DFT-r2SCAN run on BAs, N migration by the interstitial mechanism, zinc-blende, charge -1 (remark: this method missed its lab check) finished: barrier to long-range migration in 3D = 1.44 eV
CCSD(T) embedded in RPA+ run on ZrSiO4, Cl migration by the interstitial mechanism, zircon-type, charge -1 (remark: In r2SCAN a form with the displaced host atom further from the guest, or the host further rearranged, lies up to 0.5 eV below the lowest compact form; this method missed its lab check) finished: activation energy for migration along [0 0 1] = 0.04 eV
DFT-r2SCAN run on ZrO2, Si migration by the vacancy mechanism, monoclinic, on Zr's site, paired with a vacancy of Zr, charge -4 (remark: this method missed its lab check) finished: diffusion barrier in the (0 1 -1) plane = 4.53 eV
DFT-HSE06 run on InP [F-43m, no. 216], migration of the Se_{P}–V_{P} pair, zinc-blende, doubly positive (remark: The guest and the vacancy have formal charges of one sign, so they may repel, and be kept together only by the definition) finished: E_mig for 3D diffusion = 2.43 eV, highest transition-state energy among solute hops = 2.07 eV
DFT-HSE06 run on CdTe, Au migration by the interstitial mechanism, zinc-blende, charge +1 (remark: this method missed its lab check) finished: barrier to long-range migration in 3D = 0.50 eV
RPA+ on r2SCAN's orbitals run on HfO2, Ti diffusing interstitially, polar orthorhombic, net charge +4 (remark: this method missed its lab check) finished: activation energy for migration along [0 0 1] = 2.54 eV
DFT-r2SCAN run on BN, Si migration by the vacancy mechanism, zinc-blende, on B's site, paired with a vacancy of B, charge -2 (remark: this method missed its lab check) finished: barrier to long-range migration in 3D = 3.83 eV
DFT-HSE06 run on C [Fd-3m, no. 227], Sb diffusing interstitially, diamond-cubic, net charge 0, unpaired electrons: 1 finished: E_mig for 3D diffusion = 5.82 eV